Calculated properties

formula  space group  theory  remark  result
AcTaO₄  #14  HSE06  -  magnetic moment per formula unit 0.00 μB
VAu₅  #10  PBEsol  another spin order may be lower  net magnetic moment 2.66 μB per formula unit
RhPd₂Be₂  #139  r2SCAN  -  magnetic moment 0.00 μB/formula unit
Pt₉B  #160  PBE  -  magnetic moment 0.00 μB/formula unit
BaFe₂ZrO₆  #146  LDA  -  net magnetisation per formula unit 0.00 μ_B
La4RuSi5O18  P1  PBE0  -  net magnetic moment 0.00 μB/formula unit
Pd₂CoF₆  #136  r2SCAN  other calculations of this phase find no net moment  net magnetic moment 1.00 μB per formula unit
Ba₂UO₃N  #71  r2SCAN  -  magnetic moment 0.00 μB/formula unit
Zr₂Pt  #139  r2SCAN  -  total spin moment 0.00 μB/formula unit
TaVMo₂Se₈  #187  PBE+D3(BJ)  another spin order may be lower  net magnetisation per formula unit 0.83 μ_B
NaLiS  #62  r2SCAN  -  net moment 0.00 μB/formula unit
SC16 GaAs  Pa-3  r2SCAN  -  magnetic moment per formula unit 0.00 μB
Ni5CoCu4Bi2  Cm  r2SCAN  doubtful: it relaxed to a cell whose proportions differ from the given one's by over 8%; another spin order may be lower  net moment 3.47 μB/formula unit
NiTi₃Sn₂(PO₄)₆  #146  r2SCAN+U  -  magnetic moment 2.00 μB per formula unit
FeSb  #63  r2SCAN  -  net magnetic moment 0.00 μB/formula unit
cotunnite-type CaH2  Pnma  r2SCAN  -  net moment per formula unit 0.00 μB
KLi₂Bi  #59  PBE  -  magnetic moment 0.00 μB per formula unit
spinel Tm₂CdS₄  -  r2SCAN  4f moments left out  magnetic moment 0.00 μB per formula unit
Er3Ag2Ga9  Immm  r2SCAN  4f moments left out  net moment 0.00 μB/formula unit
NiNbN2  R-3m  PBEsol  -  total spin moment per formula unit 0.90 μB
γ′-TiCo₃  -  PW91  -  magnetic moment 2.32 μB/formula unit
CaVS2  R-3m  r2SCAN  -  total spin moment 0.00 μB/formula unit
NaSrP  P-62m  r2SCAN  -  net magnetic moment 0.00 μB/formula unit
SmMn₄Al₈  #139  r2SCAN  4f moments left out  magnetic moment 0.00 μB/formula unit